DFT results

r2SCAN+U gives monoclinic NaGdCoWO6 (No. 4) a formation energy of -2.51 eV per atom.
r2SCAN+rVV10 with HSE06 band edges gives the tetragonal HfO2(001)/hexagonal BN(0001) heterojunction a valence offset (film less substrate) of -2.25 eV and a conduction offset (film less substrate) of -1.47 eV.
r2SCAN, with independent particles gives cubic CuSn4S8 (No. 216) a film's extinction coefficient k at 248 nm of 1.71 and a film's refractive index n at 248 nm of 3.02.
DFT-r2SCAN predicts that rhombohedral Mg4PdCu2 (No. 166) has a density of states within about 0.2 eV of the Fermi level of 0.346 states/eV per atom, a shear modulus (Hill average) of 31.58 GPa, a Young's modulus (Hill average) of 81.72 GPa, an elastic constant C11 of 111.7 GPa, an elastic constant C12 of 55.53 GPa and an elastic constant C13 of 40.82 GPa.
r2SCAN with HSE06 band edges gives B on Si's site in diamond cubic Si (Fd-3m) a transition level above valence band (0/-1) of 0.05 eV and a transition level below conduction band (0/-1) of 1.09 eV. Measurements on Si (Fd-3m) find a defect level above the valence band of 0.05 eV (for B, acceptor) and a defect level above the valence band of 0.045 eV (for B, acceptor, -/0).
DFT-HSE06 predicts that tetragonal CeBiOS2 (No. 129) has a calculated band gap of 0.00 eV.
DFT-r2SCAN gives cubic MgRhCuAg (No. 216) a formation energy of -0.14 eV per atom.
DFT-r2SCAN gives W2NiB2 (P4/mbm) a colour CIELAB (L*) of 78, a colour CIELAB (a*) of 2, a colour CIELAB (b*) of 4 and a colour CIELAB (C*) of 4.
DFT-r2SCAN gives La3Pd2CuIn3 (P-62m) a plasma energy of 3.3 eV, a root mean square Fermi speed of 0.42 ×10⁶ m/s, a states of both spins at Fermi level of 0.57 per eV per atom, an electron phonon coupling lambda of 0.44, a transport electron phonon coupling of 0.46 and a phonon energy below which half of the transport coupling lies of 11 meV.
DFT-r2SCAN gives monoclinic Ca2Cu3Ge2 (No. 12) a mean Bader charge (Ca) of 1.35 e, a mean Bader charge (Cu) of -0.35 e and a mean Bader charge (Ge) of -0.82 e.
DFT-r2SCAN predicts that Ca2Ni3RuGe4 (P-4m2) has a field gradient Vzz (Ca) of -0.30 ×10²¹ V/m², a field gradient's asymmetry (Ca) of 0.92, a quadrupole coupling size (Ca) of 0.300 MHz, a highest NQR line (Ca) of 0.058 MHz, a field gradient Vzz (Ru) of 0.76 ×10²¹ V/m² and a field gradient's asymmetry (Ru) of 0.00.
DFT-r2SCAN predicts that tetragonal CoZn2 (No. 139) has a largest atomic moment of 1.57 μB, a magnetisation of 0.00 T, a size of the spin polarisation at Fermi level of 0.00 % and a lead of parallel spins over the best other order of -62 meV per magnetic atom.